Simulation summary

crystal & symmetry & functional & Fermi-level spin polarization [%] \\
\hline
Mn7Sb(PO4)12 & P1 & r²SCAN+U & -98 \\
Sc5CSe4 & #87 & r2SCAN & 7 \\
Sr2Zn & #62 & r2SCAN & 16 \\
Mn2RuSn & #119 & r2SCAN & -76 \\
Ta5Mo4Cr & #123 & r2SCAN & -21 \\